- monoclinic LaAu<sub>3</sub>SiAl (P2/m): PBE unit cell volume 120.4 Å³, number of atoms in the cell 6